intermetallic YCuIn₅ (P4/mmm) by mBEEF → volume of the conventional unit cell (7 atoms) 161.9 Å³, volume per atom 23.13 Å³
Sn2PtS3Te3 (P3m1) by optB86b-vdW → volume of the unit cell 224.5 Å³, number of atoms in the cell 9
titanium tin carbide (Ti₅Sn₂C₄) (R3̄m) by r2SCAN → unit cell volume (hexagonal axes, 33 atoms) 436.3 Å³
ordered Mg₀.₂Zn₀.₈Se (I4̄m2) by PET-MAD-S 1.6 (machine-learned potential) → conventional cell volume 468.2 Å³, number of atoms in the cell 20